DFT results

Crystal	Symmetry	Method	Energy separation to the next valence band of the same spin [eV]
Li2NiP2S6	P312, #149	DFT-r2SCAN	0.25
Na4AgPd3O8	C2/m	DFT-r2SCAN	0.15